Simulation summary

formula  space group  case  method  Seebeck coefficient at 300 K (doping 1e+18 per cm³) [μV/K]  Seebeck coefficient at 300 K (doping 1e+19 per cm³) [μV/K]  Seebeck coefficient at 300 K (doping 1e+20 per cm³) [μV/K]  Seebeck coefficient at 300 K (doping 1e+21 per cm³) [μV/K]
MgNaRbP₂O₇  Cmc2₁, No. 36  holes in the valence band  r2SCAN + SOC  747  548  349  143